First-principles data

ZnScSe2 (space group No. 166), using the MgScSe2 cell parameters by PBEsol => resistivity at 300 K 67.9 μΩ cm
SrRuNiSi2 (space group No. 119) by PBEsol => resistivity at 300 K 19.8 μΩ cm
trigonal BaSi2, +3.6% shear, axes [0001] and [1-100] by r²SCAN => resistivity at 300 K 32.9 μΩ cm
hcp Cd (space group No. 194), uniaxially strained by -0.75% along [11-20] by r²SCAN (remark: doubtful: the k-mesh, or the interpolation on it, may be too coarse) => resistivity at 300 K 11.8 μΩ cm [observed: unstrained Cd (P63/mmc): resistivity 7.5 μΩ cm (291 K, approximate value)]
La3InGa2 (space group P4/mmm) by r²SCAN => resistivity at 300 K 48.0 μΩ cm
NiAs-type ScTe (space group P63/mmc) by PBEsol with spin–orbit coupling => resistivity at 300 K 46.0 μΩ cm
Mg2Pt (space group No. 140) by r²SCAN => resistivity at 300 K 11.0 μΩ cm
MgAl2 (space group No. 141) by r²SCAN => resistivity at 300 K 5.8 μΩ cm